| compound | space group | case | theory | surface electron affinity χ [eV] | experiment |
|---|---|---|---|---|---|
| Mg3VO4 | P2/c | (10-1) surface, ending in Mg3VO4 over Mg3VO4, from the bulk band edges | HSE06 | -0.42 | - |
| BaMn(PO4)F2 | P21/c, No. 14 | (001) facet, O termination above O (out of BaPO), F, BaP (out of BaPO) and O, from the bulk band edges | HSE06 | 5.02 | - |
| SrCa(O2)2 | C2 | (100) surface, ending in half a plane of O over O, from the bulk band edges | HSE06 | 1.63 | - |
| K4P2S6·4H2O | P21/c, No. 14 | (001) facet, O (out of SO) termination above S (out of SO) and 2 H, from the bulk band edges | HSE06 | 1.52 | - |
| ordered Ba0.25Sr0.75O | Pm-3m, No. 221 | (100) facet, BaSrO2 termination above Sr2O2, from the bulk band edges | HSE06 | -0.54 | - |
| CdTe | P6422 | (10-12) surface, ending in CdTe over CdTe and CdTe, from the bulk band edges | HSE06 | 4.77 | CdTe (zinc blende, F-43m): surface electron affinity = 4.3 eV |
| Bi3RuO7 | C2221, No. 20 | (001) facet, Bi2O3 termination above 2 O, from the bulk band edges | r2SCAN | 3.97 | - |
| CuAlCOCl4 | P-1 | (001) surface, ending in 2 Cl over CuAlCO, from the bulk band edges | HSE06 | 2.32 | - |
| BiCo2BP2O10 | P21/m, No. 11 | (010) facet, half a plane of O termination above half a plane of O, P, Co, O, O, BiBO2, O, O, Co, P and 2 O, from the bulk band edges | HSE06 | 4.70 | - |
| InTeI | P21/c, No. 14 | (20-1) facet, I termination above Te and In, from the bulk band edges | HSE06 | 4.20 | - |
| ZnIn2SnAs4 | I-42m, No. 121 | (001) facet, half a plane of In termination above 2 As, from the bulk band edges | r²SCAN+rVV10 | 4.40 | - |
| barium zirconium oxide | I4/mcm, No. 140 | (001) facet, BaO termination above ZrO2, from the bulk band edges | r2SCAN | 0.23 | - |
| In2AlAs3 | I-4m2 | (001) surface, ending in half a plane of In over As and Al, from the bulk band edges | HSE06 | 3.83 | - |
| C2H6K3O8P | P-1, No. 2 | (1-10) facet, H (out of HO) termination above half a plane of H2O2, O (out of HO), H (out of HO), K, half a plane of H2O2, KH, O (out of HO) and O, from the bulk band edges | HSE06 | -0.29 | - |
| Sr2SnGeTe4 | P2/m, No. 10 | (10-1) facet, Te termination above SrSn, from the bulk band edges | HSE06 | 2.52 | - |
| cubic dipotassium hexafluoromanganate | - | (110) facet, 2 F termination above K2MnF2, from the bulk band edges | HSE06 | 4.53 | - |